DFT results

According to Boltzmann equation in PET-MAD, on a structure that the potential relaxed and DFT didn't, LaAlF6 (space group R-3) (temperature: 300) has an average lattice thermal conductivity at 300 K from the Boltzmann transport equation with a machine-learned potential of 3.16 W m⁻¹ K⁻¹, a κ_L along the highest-κ_L direction (BTE, MLIP, 300 K) of 3.80 W m⁻¹ K⁻¹, a MLIP-BTE phonon thermal conductivity at 300 K, minimised over all directions of 2.83 W m⁻¹ K⁻¹, a κ_L anisotropy (max/min) at 300 K from the phonon BTE with an ML potential of 1.34, a directionally averaged lattice thermal conductivity κ_L of the isotopically pure crystal at 300 K from the phonon BTE with an ML potential of 3.16 W m⁻¹ K⁻¹ and a MLIP-predicted mean relative line width of the phonon modes at 300 K from the Peierls-Boltzmann equation of 3.1 %. According to Boltzmann equation in PET-MAD, on a structure that the potential relaxed and DFT didn't, calcite CaCO3 (space group R-3c) (temperature: 300) has an average lattice thermal conductivity at 300 K from the Boltzmann transport equation with a machine-learned potential of 3.53 W m⁻¹ K⁻¹, a κ_L along the highest-κ_L direction (BTE, MLIP, 300 K) of 3.86 W m⁻¹ K⁻¹, a MLIP-BTE phonon thermal conductivity at 300 K, minimised over all directions of 3.36 W m⁻¹ K⁻¹, a κ_L anisotropy (max/min) at 300 K from the phonon BTE with an ML potential of 1.15, a directionally averaged lattice thermal conductivity κ_L of the isotopically pure crystal at 300 K from the phonon BTE with an ML potential of 3.54 W m⁻¹ K⁻¹ and a MLIP-predicted mean relative line width of the phonon modes at 300 K from the Peierls-Boltzmann equation of 4.8 %. When it is measured, the thermal conductivity is 3.6 W/(m K) (calcite).